DFT (r2SCAN) predicts that Zr2NiP (P21/m) has a volume of 16.7 Å³ per atom.

DFT (r2SCAN) gives Sr3MoO6 (P21/c) a magnetization M of 0.00 μB/atom.

HSE06+D3 predicts that ZnHfSe3 (Cmc21) has a calculated lowest direct bandgap of 1.55 eV, a bandgap calculated with spin–orbit coupling (SOC) of 1.33 eV, a volumetric mass density of 6.82 g/cm^3 and a ΔE vs. competing phases of 121 meV per atom.

DD-r2SCANH with spin-orbit coupling predicts that Tl2LuYO4 (P3m1) has a calculated band gap of 2.97 eV.